Computed values

V3CoNi12 (P4/mmm) was studied in r2SCAN meta-GGA, where its computed band gap equals 0.00 eV.
a (10-10)-oriented intermetallic CaY2Ag6 surface (P6/mmm) (7.0-Å-thick slab) was studied in HSE06 hybrid DFT, where its computed band gap equals 0.00 eV.
Within HSE06 hybrid DFT, a (110)-oriented intermetallic Rh5NiAl4 surface (P4/mmm) (6.3-Å-thick slab) is found to have a computed band gap of 0.00 eV.
Rb2MnSeS2 (C2/m) was studied in r2SCAN+rVV10, where its computed band gap equals 0.36 eV.
Within G₀W₀@r2SCAN, NaO10Te4Y (P42/nbc) (single point on the r2SCAN geometry) is found to have a computed band gap of 5.35 eV.
BaMnFe3O7 (barium manganese iron oxide) (C2) was studied in HSE06 hybrid DFT, where its computed band gap equals 2.85 eV.
Ag2SiSeTe2 (Cmc21) was studied in GW (G₀W₀@r2SCAN), where its computed band gap equals 1.16 eV.
PPd2Te2 (P63/mmc) was studied in HSE06 hybrid DFT, where its computed band gap equals 0.00 eV.
Within DFT-LDA, NaBaCoH6 (sodium barium cobalt hydride) (F-43m) is found to have a computed band gap of 1.74 eV.
Within HSE06 hybrid DFT, RbNa2BiCl6 (rubidium sodium bismuth chloride) (R3) is found to have a computed band gap of 5.05 eV.
Within HSE06 hybrid DFT, ClRaSe (Immm) is found to have a computed band gap of 2.18 eV.
Within r2SCAN+rVV10, DySbSeTe2 (R-3m) (remark: 4f levels left out) is found to have a computed band gap of 0.52 eV.